When monoclinic selenium (C2/m) is calculated with r²SCAN, the ⟨d⟩ from the Se site to its 6 NNs is 2.861 angstrom.